Computed values

crystal  space group  theory  per-atom electron population of the occupied Ba(5p) states  centre of gravity of the occupied Ba 5p states with respect to the Fermi energy [eV]  per-atom electron population of the occupied P(3p) states  centre of gravity of the occupied P 3p states with respect to the Fermi energy [eV]  per-atom electron population of the occupied Se(4p) states  centre of gravity of the occupied Se 4p states with respect to the Fermi energy [eV]
Ba6Cl3PSe2  C2/m  r2SCAN+rVV10  5.9  -14.76  5.0  -2.30  5.4  -3.86